Ni5Ga3 [Cmmm]
functional: r2SCAN
plasma energy: 4.1 eV
root mean square Fermi speed: 0.40 ×10⁶ m/s
coupling weighted logarithmic mean phonon energy: 18 meV
coupling weighted root mean square phonon energy: 21 meV
lambda times mean square phonon energy: 79 meV²
phonon energy below which half of lambda lies: 19 meV

monoclinic Na2Sb4O7 [C2/c]
functional: r2SCAN
remark: without LO-TO splitting
highest zone-center phonon: 714 cm⁻¹

Fm-3m Pd(100) on I4/mmm Ba2ZrS4(001)
functional: r2SCAN+rVV10
remark: this method failed a lab check: work of separation
work of separation: 1.69 J/m²

Ba2Zn3F10 [C2/m]
functional: r2SCAN
electron mass (normal to the ab plane): 0.52 m_e
electron mass (along b): 0.52 m_e
electron mass (along a): 0.56 m_e

tetragonal Sr2ZnN2 [I4/mmm], at 300 K
functional: r2SCAN
frequency below which heat is carried (50%): 75 cm-1
frequency below which heat is carried (90%): 167 cm-1

Sb2Te2Se on MoS2
functional: r2SCAN+rVV10
binding energy: 16.04 meV/Å²
spacing: 3.51 Å
interface dipole: -0.10 eV

monoclinic AlVO3 [P2_1/m]
functional: r2SCAN+U and HSE06
highest polar longitudinal frequency: 911 cm-1

hexagonal Ba3(BO3)As (0001) [P6_3/mmc], terminated by a half layer of As, with Ba beneath, from the bulk band edges
functional: HSE06
surface electron affinity: 2.55 eV

hexagonal RbBrF2 [P6_3/mmc], +1% biaxial strain in the (0001) plane
functional: HSE06
strain normal to the (0001) plane: -0.953 %

orthorhombic W3Mo13 [Amm2]
functional: r2SCAN
states at the Fermi level per eV per atom of its element (W 5d): 0.38
states at the Fermi level per eV per atom of its element (Mo 4d): 0.45

hexagonal LaY2Ni6 [P6/mmm]
functional: r2SCAN
states at the Fermi level: 0.40 per eV per atom

rhombohedral yttrium orthoaluminate (YAlO3) [R-3c], -1.2% biaxial strain in the (0001) plane
functional: PBEsol
lowest optical phonon at the zone centre (negative if imaginary): -54.41 cm⁻¹